[r²SCAN+rVV10] Hf3TeCl7 [Cm]: net magnetization = 0.00 μB per atom